According to r2SCAN+rVV10, TlNbOBr4 (C2) (strained +3.6% in shear between [010] and [100]) has a min. optical phonon freq. at Γ (imag. as negative) of 30.08 cm-1.
At the r²SCAN level, ZnMnS2 (P3m1) shows an electron effective mass m* of 3.10 m₀.
According to r2SCAN+rVV10, ordered BeBr1.5Cl0.5 (Cm) has a Pugh's ratio B/G of 1.65, a vl of 2.60 km/s, a S-wave velocity VS of 1.51 km/s, a mean acoustic wave velocity of 1.67 km/s, a T_Debye of 170 K and a minimum lattice contribution to the thermal conductivity of 0.36 W m⁻¹ K⁻¹.
At the r²SCAN level, SrHf2F11 (Ibam) shows a Hf 5d electron count per atom (filled states) of 1.4, a barycentre of the filled part of the Hf 5d band referenced to the Fermi energy of -2.72 eV, a F 2p electron count per atom (filled states) of 5.5 and a barycentre of the filled part of the F 2p band referenced to the Fermi energy of -1.47 eV.
According to r²SCAN, Li3BaFeN3 (R-3) has a separation of the two highest valence bands in the VBM spin channel of 0.01 eV.
At the r2SCAN with HSE06's shift level, a-Ti30.7Hf2.7O66.7 (remark: a learned potential made the glass) shows a computed Tauc bandgap Eg of 3.977 eV and a refractive index at 633 nm of 2.399.
According to GGA-PBEsol, V64RhAl31C32 (P-6m2) has a V/N of 11.7 Å³/atom.
In the lab, NaCrS2 (R-3m) shows a density of 3.3 g/cm³ (caswellsilverite, calculated from cell, X-ray). At the r²SCAN level, O3-type sodium chromium disulfide (R-3m) shows a distance to the convex hull of 0.0 meV/atom, a cohesive energy (E_coh) of 3.89 eV/atom and a theoretical density of 3.23 g/cc.